Task: estimate the DFT-HSE06 result for ZrP2O7 (Pnnm, #58).
Answer: computed smallest direct gap 6.07 eV and computed band gap including spin-orbit coupling 6.07 eV